When strontium lead oxide (SrPbO2) in P-3m1, No. 164 is calculated with MACE-MPA-0 (machine-learned potential), the atomic volume is 17.9 Å³/atom.